DFT results

Calculations on orthorhombic inverse perovskite Ca3GeO (space group Pnma) with r2SCAN yield a static dielectric constant of 29.

Calculations on Mg2InSbN4 (space group Pmn2_1) with PBEsol (remark: doubtful) yield a static dielectric constant of 10.

With r2SCAN, we obtain for YAlTeO6 (space group P-31c) a static dielectric constant of 12.

Calculations on CsLiS (space group P4/nmm) with PBEsol yield a static dielectric constant of 9.

With HSEsol, we obtain for CsCuZnTiSe4 (space group Pc) a static dielectric constant of 7.

Calculations on LaBiO2Se (space group P2_1/m) with r2SCAN yield a static dielectric constant of 29.

Calculations on Na2CsNbO4 (space group I-42m) with r2SCAN+D3(BJ) yield a static dielectric constant of 6.

Calculations on CdCN2 (space group I-42d) with PBEsol yield a static dielectric constant of 7.

With B3LYP, we obtain for CaTa2O6 (space group Pnma) a static dielectric constant of 45. Measurements on CaTa2O6 (phase not stated) find a static permittivity of 21.2 (ceramic, microwave frequency).